Computed values

Calculations on the (102̄) surface plane of SrMgP₃O₂N₅ [P2₁/c] (top layer PN, then O) with DFT-r2SCAN yield a calculated surface bandgap E_g of 2.95 eV.
Calculations on the (011) surface plane of yttrium oxytungstate (Y₂WO₆) [P2₁2₁2₁] (top layer half a layer of O, then half a layer of O and WO) with DFT-r2SCAN yield a calculated surface bandgap E_g of 3.35 eV.